Simulation summary

Al3SbS4Se2 [Cm] by GGA-PBEsol => volume of the unit cell (20 atoms) 509.2 Å³
CaZnIn2N2 [Imma] by PET-OMAD-S (machine-learned potential) => unit-cell volume 395.8 Å³, number of atoms in the cell 24
BiI2 [C2/m] by rev-vdW-DF2 => volume of the conventional unit cell 493.1 Å³, number of formula units Z 4, volume per atom 41.09 Å³
LaPtGaN [P4/nmm] by BEEF-vdW => volume of the unit cell 145.4 Å³, number of atoms in the cell 8
Ag3Zn2 [C2/m] by SG4 => unit cell volume (10 atoms) 155.0 Å³, volume per atom 15.50 Å³
BiTeBr [P21/m] by rVV10 (remark: doubtful: it relaxed to a cell whose proportions differ from the given one's by over 8%) => unit cell volume (6 atoms) 219.8 Å³
Ti2Pd9Bi [P4/mmm] by r²SCAN => unit cell volume (Z = 1) 187.1 Å³
Zr6MnTe2 [P-62m] by GGA-PBE (remark: doubtful) => volume of the unit cell (9 atoms) 192.7 Å³
Al6MoWCo4 [I4/mmm] by GGA-PBEsol => unit-cell volume 300.0 Å³, number of formula units Z 2, volume per atom 12.50 Å³
TiRh2Ir [P4/mmm] by r²SCAN => unit cell volume (4 atoms) 56.20 Å³, volume per atom 14.05 Å³
Ag3BiTe4 [I-42m] by r2SCAN+rVV10 => cell volume V 532.2 Å³, number of atoms in the cell 16
Al2O3 [R-3] by PET-MAD-S 1.6 (machine-learned potential) => cell volume (hexagonal axes, Z = 6) 268.3 Å³, volume per atom 8.943 Å³